DFT-r2SCAN run on CdPt3O6 (space group Cmmm) finished: energy above hull (E_hull) = 0.0 meV per atom, cohesive energy = 4.35 eV atom⁻¹, calculated density = 11.23 g/cm3, formation enthalpy with spin-orbit coupling = -0.851 eV atom⁻¹